DFT results

Within r²SCAN, FePt2Zn (space group Pmmm) is found to have a magnetic moment of 3.81 μB per formula unit. RbNaPtS2 (space group Cmc2_1, no. 36) was studied in r2SCAN+rVV10, where its net magnetic moment per formula unit equals 0.00 μB.